Compound; Symmetry; Method; Result
Rh₂Al₅; P6₃/mmc, no. 194; DFT-r2SCAN; "elastic stiffness constant C11 245 GPa; elastic stiffness constant C12 92.9 GPa; elastic stiffness constant C13 78.8 GPa; elastic stiffness constant C33 287 GPa; elastic stiffness constant C44 88.1 GPa"
YNiCuZn; R3m, no. 160; DFT-r2SCAN; "elastic stiffness constant C11 177 GPa; elastic stiffness constant C12 81.6 GPa; elastic stiffness constant C13 56.0 GPa; elastic stiffness constant C33 115 GPa; elastic stiffness constant C44 27.3 GPa; elastic stiffness constant C14 5.5 GPa"
C₁₆H₈Cl₂N₂O₂S₂; P-1, no. 2; r²SCAN+rVV10; "elastic stiffness constant C45 6.5 GPa; elastic stiffness constant C46 -12.3 GPa; elastic stiffness constant C56 -7.5 GPa"
tin disulfide; R-3m, no. 166; r²SCAN+rVV10; "elastic stiffness constant C11 135 GPa; elastic stiffness constant C12 33.5 GPa; elastic stiffness constant C13 10.7 GPa; elastic stiffness constant C33 28.4 GPa; elastic stiffness constant C44 8.5 GPa; elastic stiffness constant C14 -3.6 GPa"
La₆SnP₂Te₃; C2/m, no. 12; r²SCAN+rVV10; "elastic stiffness constant C11 141 GPa; elastic stiffness constant C12 20.3 GPa; elastic stiffness constant C13 26.4 GPa; elastic stiffness constant C22 107 GPa; elastic stiffness constant C23 60.5 GPa; elastic stiffness constant C33 99.7 GPa"
CrMn₂Rh; P4/mmm, no. 123; DFT-r2SCAN; "elastic stiffness constant C11 243 GPa; elastic stiffness constant C12 52.7 GPa; elastic stiffness constant C13 108 GPa; elastic stiffness constant C33 185 GPa; elastic stiffness constant C44 114 GPa; elastic stiffness constant C66 74.6 GPa"
Y2NiZn2; C2/m; DFT-r2SCAN; elastic stiffness constant C46 13.2 GPa
C₁₀H₁₄MnO₉; P-1, no. 2; r²SCAN+rVV10; "elastic stiffness constant C44 18.4 GPa; elastic stiffness constant C55 20.5 GPa; elastic stiffness constant C66 13.8 GPa; elastic stiffness constant C14 0.0 GPa; elastic stiffness constant C15 -8.2 GPa; elastic stiffness constant C16 -3.3 GPa"
FeCoSb₄; P2/m, no. 10; DFT-r2SCAN; "elastic stiffness constant C11 202 GPa; elastic stiffness constant C12 79.9 GPa; elastic stiffness constant C13 46.8 GPa; elastic stiffness constant C22 119 GPa; elastic stiffness constant C23 22.5 GPa; elastic stiffness constant C33 229 GPa"
Ni₅AlP₂; Immm, no. 71; DFT-r2SCAN; "elastic stiffness constant C44 77.8 GPa; elastic stiffness constant C55 31.3 GPa; elastic stiffness constant C66 92.3 GPa"
Ca₄RhPt; C2/c, no. 15; DFT-r2SCAN; "elastic stiffness constant C11 78.7 GPa; elastic stiffness constant C12 19.6 GPa; elastic stiffness constant C13 23.9 GPa; elastic stiffness constant C22 74.9 GPa; elastic stiffness constant C23 26.1 GPa; elastic stiffness constant C33 81.1 GPa"
MnFe₄Zn; P-3m1, no. 164; DFT-r2SCAN; "elastic stiffness constant C11 218 GPa; elastic stiffness constant C12 89.1 GPa; elastic stiffness constant C13 57.6 GPa; elastic stiffness constant C33 336 GPa; elastic stiffness constant C44 51.6 GPa; elastic stiffness constant C14 -40.5 GPa"
In₅Sn; C2/m, no. 12; DFT-r2SCAN; "elastic stiffness constant C44 4.7 GPa; elastic stiffness constant C55 8.0 GPa; elastic stiffness constant C66 16.8 GPa; elastic stiffness constant C15 -3.2 GPa; elastic stiffness constant C25 -5.2 GPa; elastic stiffness constant C35 8.1 GPa"
ZrNiAu; I4mm; DFT-r2SCAN; "elastic stiffness constant C11 206 GPa; elastic stiffness constant C12 142 GPa; elastic stiffness constant C13 125 GPa; elastic stiffness constant C33 268 GPa; elastic stiffness constant C44 52.2 GPa; elastic stiffness constant C66 102 GPa"
Eu₃NbO₆; P2₁/c, no. 14; DFT-r2SCAN; "elastic stiffness constant C11 219 GPa; elastic stiffness constant C12 119 GPa; elastic stiffness constant C13 88.0 GPa; elastic stiffness constant C22 232 GPa; elastic stiffness constant C23 87.1 GPa; elastic stiffness constant C33 215 GPa"
Tl₂Ba₂O₅; Pnma, no. 62; DFT-r2SCAN; "elastic stiffness constant C11 116 GPa; elastic stiffness constant C12 63.6 GPa; elastic stiffness constant C13 55.0 GPa; elastic stiffness constant C22 125 GPa; elastic stiffness constant C23 65.4 GPa; elastic stiffness constant C33 107 GPa"
NdRuSi₂; P2₁/m, no. 11; DFT-r2SCAN; elastic stiffness constant C46 -3.8 GPa
NiTi₂S₄; C2/m, no. 12; DFT-r2SCAN; "elastic stiffness constant C11 141 GPa; elastic stiffness constant C12 32.3 GPa; elastic stiffness constant C13 48.3 GPa; elastic stiffness constant C22 174 GPa; elastic stiffness constant C23 43.9 GPa; elastic stiffness constant C33 151 GPa"
LaYRhCu; Amm2, no. 38; DFT-r2SCAN; "elastic stiffness constant C44 22.5 GPa; elastic stiffness constant C55 30.3 GPa; elastic stiffness constant C66 23.0 GPa"
Y₅RuZn₄; P4/mmm, no. 123; DFT-r2SCAN; "elastic stiffness constant C11 119 GPa; elastic stiffness constant C12 53.5 GPa; elastic stiffness constant C13 53.0 GPa; elastic stiffness constant C33 99.2 GPa; elastic stiffness constant C44 44.8 GPa; elastic stiffness constant C66 44.3 GPa"
Ba₃Nb₄O₁₂; Im-3m, no. 229; DFT-r2SCAN; "elastic stiffness constant C11 380 GPa; elastic stiffness constant C12 98.6 GPa; elastic stiffness constant C44 99.7 GPa"
Ba₃Ga₂N₄; C2/c, no. 15; DFT-r2SCAN; "elastic stiffness constant C44 46.6 GPa; elastic stiffness constant C55 36.6 GPa; elastic stiffness constant C66 43.1 GPa; elastic stiffness constant C15 -19.0 GPa; elastic stiffness constant C25 9.1 GPa; elastic stiffness constant C35 9.1 GPa"
C₇H₅Cl₂O₂Re; P2₁/m, no. 11; r²SCAN+rVV10; elastic stiffness constant C46 0.4 GPa
BaAg2SiTe2Se2; C2; r²SCAN+rVV10; "elastic stiffness constant C11 63.6 GPa; elastic stiffness constant C12 20.0 GPa; elastic stiffness constant C13 24.6 GPa; elastic stiffness constant C22 44.1 GPa; elastic stiffness constant C23 25.5 GPa; elastic stiffness constant C33 72.2 GPa"